Simulation summary

monoclinic Yb$_{2}$Zn$_{3}$Ge$_{3}$ (space group C2/m, No. 12) was studied in DFT (r2SCAN), where its elastic shear modulus equals 49.9 GPa, its Young modulus equals 122 GPa, its Poisson's coefficient ν equals 0.22, its density ρ equals 8.23 g cm⁻³, its modulus of hydrostatic compression equals 71.8 GPa and its universal anisotropy index A^U equals 0.19.

Within RPA+ on r²SCAN's orbitals, oxygen diffusion via vacancies in bixbyite yttrium oxide (q = +2) (remark: not checked against measurements) is found to have a barrier height for a single migration step of 2.93 Å (second-shortest distance) of 1.23 eV.

Sc4ON3 (space group Pm-3m) was studied in DFT (r2SCAN), where its Bader volume averaged over Sc sites equals 8.8 Å3, its Bader volume averaged over O sites equals 12.2 Å3 and its Bader volume averaged over N sites equals 14.1 Å3.

cubic Mg$_{6}$TiO$_{8}$ (space group Fm$\bar{3}$m, No. 225) was studied in DFT (r2SCAN), where its E$_{hull}$ equals 32 meV atom⁻¹, its cohesive energy equals 5.54 eV atom⁻¹ and its density ρ equals 3.57 g cm⁻³.